Calculated properties

compound	symmetry	theory	result
Ba2BiO4	P1	DFT (r2SCAN)	C44 38.5 GPa; C55 38.9 GPa; C66 53.7 GPa; C14 0.5 GPa; C15 0.0 GPa; C16 0.6 GPa
EuPdIn4	Cmcm	DFT (r2SCAN)	C11 104 GPa; C12 34.5 GPa; C13 53.2 GPa; C22 110 GPa; C23 42.7 GPa; C33 76.2 GPa
Ba3Pd2In4	C2/m	DFT (r2SCAN)	C46 5.2 GPa
ScRhSi	Pnma	DFT (r2SCAN)	C11 242 GPa; C12 87.5 GPa; C13 115 GPa; C22 265 GPa; C23 136 GPa; C33 246 GPa
C10H22N4O10	C2	r2SCAN+rVV10	C11 59.8 GPa; C12 21.1 GPa; C13 28.3 GPa; C22 42.7 GPa; C23 17.1 GPa; C33 47.1 GPa
ZnPd2PtO6	Cmmm	DFT (r2SCAN)	C44 16.1 GPa; C55 67.7 GPa; C66 114 GPa
Ba2AgGaN	P21/m	r2SCAN+rVV10	C46 -0.3 GPa
PtSiS	P213	DFT (r2SCAN)	C11 327 GPa; C12 75.6 GPa; C44 75.1 GPa
CaNiAs2	Cmcm	DFT (r2SCAN)	C11 114 GPa; C12 59.1 GPa; C13 59.4 GPa; C22 156 GPa; C23 69.1 GPa; C33 129 GPa
PdGeS3	Cmc2_1	r2SCAN+rVV10	C11 140 GPa; C12 10.8 GPa; C13 19.2 GPa; C22 24.9 GPa; C23 16.3 GPa; C33 73.8 GPa
V2O5	C2/m	r2SCAN+rVV10	C11 221 GPa; C12 124 GPa; C13 57.8 GPa; C22 266 GPa; C23 42.3 GPa; C33 48.6 GPa
SbO(PO4)	P212121	DFT (r2SCAN)	C44 77.7 GPa; C55 88.5 GPa; C66 88.6 GPa
MgZnNi4O8	C2/m	r2SCAN+U	C44 70.1 GPa; C55 69.1 GPa; C66 86.1 GPa; C15 9.3 GPa; C25 -6.6 GPa; C35 11.9 GPa
KH2PO3S	Cm	DFT (r2SCAN)	C11 37.3 GPa; C12 26.8 GPa; C13 13.9 GPa; C22 59.3 GPa; C23 8.1 GPa; C33 42.2 GPa
ivsite (Na3(HSO4)(SO4))	-	DFT (r2SCAN)	C44 20.0 GPa; C55 16.2 GPa; C66 21.8 GPa; C15 -2.0 GPa; C25 -0.9 GPa; C35 2.3 GPa
MoNiPt	Imm2	DFT (r2SCAN)	C44 164 GPa; C55 74.0 GPa; C66 162 GPa
C6H7N2NaO6	P-1	r2SCAN+rVV10	C44 9.8 GPa; C55 15.5 GPa; C66 9.3 GPa; C14 -2.4 GPa; C15 -2.2 GPa; C16 -3.1 GPa
K3AuGe4	Pmmn	DFT (r2SCAN)	C44 9.0 GPa; C55 4.1 GPa; C66 9.9 GPa
Sc3V2Si3	P63/mcm	DFT (r2SCAN)	C11 249 GPa; C12 75.4 GPa; C13 14.5 GPa; C33 214 GPa; C44 79.7 GPa
Zr5VAu2	P-4m2	DFT (r2SCAN)	C11 234 GPa; C12 84.0 GPa; C13 65.8 GPa; C33 233 GPa; C44 50.9 GPa; C66 52.6 GPa
Ti4IrAg	P4/mmm	DFT (r2SCAN)	C11 274 GPa; C12 80.1 GPa; C13 118 GPa; C33 173 GPa; C44 93.9 GPa; C66 67.6 GPa
Ba3BiO	Pm-3m	r2SCAN+rVV10	C11 77.7 GPa; C12 26.4 GPa; C44 23.5 GPa
Ca2Y	Cmcm	DFT (r2SCAN)	C44 13.1 GPa; C55 13.6 GPa; C66 8.8 GPa
Sc2Ni6P5	I4/mmm	DFT (r2SCAN)	C11 289 GPa; C12 83.9 GPa; C13 137 GPa; C33 297 GPa; C44 87.7 GPa; C66 51.0 GPa